Calculations on C2H8ClNOSi (P-1, No. 2) with r²SCAN+rVV10 yield a cell volume V of 291.5 Å³ and a number of atoms in the cell of 28.